Simulation summary

PdAlTe4 (C2/m) | HSE | unit cell volume 309.8 Å³ | number of atoms in the cell 12
inverse spinel zinc orthostannate (Imma, No. 74) | GGA-PBEsol | unit cell volume 324.4 Å³ | number of formula units Z 4
Ti5W (P6/mmm) | r²SCAN | unit cell volume 99.54 Å³ | number of atoms in the cell 6
MgZnCdHgSe<sub>4</sub> (I-4, No. 82) | r²SCAN | unit cell volume 427.5 Å³ | number of formula units Z 2 | volume per atom 26.72 Å³
VWIr<sub>2</sub> intermetallic (Imma, No. 74) | r²SCAN | unit cell volume 229.8 Å³ | number of formula units Z 4 | volume per atom 14.36 Å³
Sc5RhGe3 (P63/mcm) | GGA-PBE | unit cell volume 351.5 Å³ | number of formula units Z 2
H<sub>2</sub>Ca<sub>2</sub>O<sub>3</sub> (P-3m1, No. 164) | rev-vdW-DF2 | unit cell volume 83.77 Å³ | number of atoms in the cell 7
CsNaS (P4/nmm) | AM05 | unit cell volume 181.9 Å³ | number of formula units Z 2
ZrVZn intermetallic (P4mm, No. 99) | r²SCAN | unit cell volume (60 atoms) 1004 Å³ | volume per atom 16.74 Å³
InAlP<sub>2</sub> (indium aluminum phosphide) (P-4m2, No. 115) | MS0 | unit cell volume (8 atoms) 184.7 Å³
Na<sub>2</sub>Ba<sub>4</sub>O (sodium barium oxide) (C222, No. 21) | r2SCAN+rVV10 | unit cell volume (Z = 2) 695.5 Å³ | volume per atom 49.68 Å³
SrMg3SiN4 (Cm) | GGA-PBEsol | unit cell volume 226.1 Å³ | number of formula units Z 2
Li3Ni2O5 (C2) | r2SCAN+U | unit cell volume 324.8 Å³ | number of formula units Z 4
Pb<sub>3</sub>Sn<sub>3</sub>TeSe<sub>5</sub> (Cm, No. 8) | GGA-PBEsol | unit cell volume 1349 Å³ | number of atoms in the cell 48 | volume per atom 28.10 Å³
CaMg<sub>2</sub>Si<sub>2</sub> (calcium magnesium silicide) (I4/mmm, No. 139) | r²SCAN | unit cell volume 213.6 Å³ | number of atoms in the cell 10 | volume per atom 21.36 Å³
RbKNaF<sub>4</sub> (rubidium potassium sodium fluoride) (Cmc2<sub>1</sub>, No. 36) | r²SCAN | unit cell volume (28 atoms) 504.8 Å³ | volume per atom 18.03 Å³
Ag<sub>4</sub>Al intermetallic (I4/m, No. 87) | r²SCAN | unit cell volume 167.9 Å³ | number of atoms in the cell 10
Nb<sub>11</sub>W<sub>5</sub> intermetallic (Pm-3m, No. 221) | r²SCAN | unit cell volume (16 atoms) 275.5 Å³
WPd<sub>2</sub>Au<sub>2</sub> intermetallic (Cm, No. 8) | GGA-PBEsol | unit cell volume (Z = 2) 154.6 Å³
Bi2Te3-type In2Te3 (R-3m) | r2SCAN+D4 | unit cell volume (hexagonal axes) 466.9 Å³ | number of formula units Z 3
NaCuSe (sodium copper selenide) (P6<sub>3</sub>/mmc, No. 194) | LDA | unit cell volume (Z = 2) 112.7 Å³
CsCu<sub>2</sub>S<sub>2</sub> (cesium copper sulfide) (I4/mcm, No. 140) | r2SCAN+rVV10 | unit cell volume 529.0 Å³ | number of formula units Z 4 | volume per atom 26.45 Å³
SnAsGe<sub>2</sub> (Pmm2, No. 25) | LDA | unit cell volume (4 atoms) 82.45 Å³
Hg<sub>2</sub>STe (I-42d, No. 122) | Stillinger-Weber (force field) | unit cell volume 464.9 Å³ | number of formula units Z 4
chalcopyrite beryllium silicon nitride | r²SCAN | unit cell volume (16 atoms) 133.1 Å³
AgAlSnSe<sub>4</sub> (silver aluminum tin selenide) (I-4, No. 82) | PET-OMAD-S (machine-learned potential) | unit cell volume (Z = 2) 366.9 Å³
TiRuCN (R-3m, No. 166) | r²SCAN | unit cell volume (hexagonal axes, 24 atoms) 242.8 Å³ | volume per atom 10.12 Å³
Cr<sub>5</sub>PdGa<sub>6</sub> intermetallic (Immm, No. 71) | r²SCAN | unit cell volume 353.8 Å³ | number of formula units Z 2
SnC3Si20 (P3m1) | GGA-PBE | unit cell volume (24 atoms) 438.7 Å³ | volume per atom 18.28 Å³
cobalt (Fm-3m, No. 225) | LDA | unit cell volume (4 atoms) 40.53 Å³
Cs<sub>2</sub>PtP<sub>2</sub> (cesium platinum phosphide) (Cmcm, No. 63) | r2SCAN+rVV10 | unit cell volume (Z = 4) 623.4 Å³ | volume per atom 31.17 Å³
CsAg<sub>3</sub>Hg<sub>2</sub>SnAs<sub>4</sub>Te<sub>2</sub>Se<sub>10</sub> (C2, No. 5) | r2SCAN+rVV10 | unit cell volume 1340 Å³ | number of atoms in the cell 46